First-principles data

Within DFT-HSE06, the (31-1) surface of Cs2Li3I5 in C2/m (ending in Li over Cs, from the bulk band edges) is found to have a surface EA of 1.02 eV.
Sr4Bi2O(101) surface in I4/mmm, tetragonal (Sr termination above Bi, from the bulk band edges) was studied in DFT-HSE06, where its surface EA equals 1.49 eV.
Within DFT-HSE06, ordered In0.875Al0.125As(110) surface in F-43m, cubic (As termination above In4As2, from the bulk band edges) is found to have a surface EA of 4.56 eV.
Ca6HfO8(210) surface in Fm-3m, cubic (O termination above Ca2HfO2, from the bulk band edges) was studied in DFT-HSE06, where its surface EA equals 0.21 eV.
Within HISS, RbEuS2(11-20) surface in R-3m, rhombohedral (thickness t = 8.3 Å) (remark: doubtful: this k-mesh is coarse for a metal) is found to have a surface EA of 3.39 eV.
Ca2NiN2(001) surface in I4/mmm, tetragonal (Ca termination above N, from the bulk band edges) was studied in DFT-HSE06, where its surface EA equals 1.08 eV.
Within DFT-HSE06, Cu3VTe2Se2(010) surface in Cmm2, orthorhombic (a half layer of Cu termination above Se, from the bulk band edges) is found to have a surface EA of 3.37 eV.
Within WC, LaPtAs(110) surface in I4_1md, tetragonal (thickness t = 8.9 Å) is found to have a surface EA of 3.46 eV.
The (110) surface of Ag2InGaS4 in I-4 (ending in AgGaS2 over S, from the bulk band edges) was studied in DFT-HSE06, where its surface EA equals 4.68 eV.
Within r2SCAN+rVV10, the (211) surface of zinc-blende MgSe in F-43m (ending in half a plane of MgSe over MgSe, from the bulk band edges) is found to have a surface EA of 3.86 eV.
BaSi2-type SrGe2(101) surface (SrGe2 termination above Ge, from the bulk band edges) was studied in DFT-HSE06, where its surface EA equals 3.28 eV.
Within DFT-HSE06, rhombohedral K2Sn2O3(01-12) surface (K2O termination above Sn2O2, from the bulk band edges) is found to have a surface EA of 0.50 eV.